- orthorhombic CrVO4 (space group Cmcm): PET-OMat-S+D3(BJ) (machine-learned potential) (remark: not the ground state) unit cell volume 286.3 Å³, number of atoms in the cell 24
- RaSrTe2 (space group R-3m): r²SCAN+rVV10 unit cell volume (hexagonal axes, 12 atoms) 501.4 Å³, volume per atom 41.78 Å³
- MnFeSb (space group P4/nmm): DFT-r2SCAN unit cell volume (6 atoms) 105.4 Å³
- LaTlSSe (space group P-6m2): SevenNet-l3i5 (machine-learned potential) unit cell volume (8 atoms) 249.1 Å³
- CeYH2I4 (space group P-6m2): r²SCAN+rVV10 unit cell volume 222.3 Å³, number of atoms in the cell 8
- NaCaIBr2 (space group Cmcm): r²SCAN+rVV10 unit cell volume 627.0 Å³, number of formula units Z 4
- BeSiO3 (space group R-3c): DFT-HSE06 unit cell volume (hexagonal axes, 30 atoms) 216.9 Å³
- La3NiO4 (space group P4/mmm): DFT-r2SCAN unit cell volume 159.1 Å³, number of formula units Z 1, volume per atom 19.89 Å³
- monoclinic KCrF3: DFT-PBE unit cell volume 303.7 Å³, number of atoms in the cell 20
- HfVO4 (space group P2_1/c): SevenNet-l3i5 (machine-learned potential) unit cell volume 138.1 Å³, number of atoms in the cell 12, volume per atom 11.51 Å³
- TaNb2VS10 (space group Pm): HSE06+D3 unit cell volume (14 atoms) 391.1 Å³
- Sc3RhNi2 (space group P4/mmm): HSE12s unit cell volume (Z = 1) 95.75 Å³